DFT results

At the r2SCAN meta-GGA level, VCrAl (I4mm) shows a unit cell volume (6 atoms) of 84.00 Å³.
At the r2SCAN0 level, F48 K1 Nb1 Pd7 Zn7 (P1) shows a unit cell volume of 801.9 Å³ and a number of atoms in the cell of 64.
At the LAK level, C4 Hf1 Si1 Ta2 (P3m1) shows a unit cell volume (8 atoms) of 110.3 Å³.
According to HSE06 hybrid DFT, AgBC₄N₄ (silver tetracyanoborate) (P-43m) has a unit cell volume of 193.7 Å³, a number of atoms in the cell of 10 and a volume per atom of 19.37 Å³.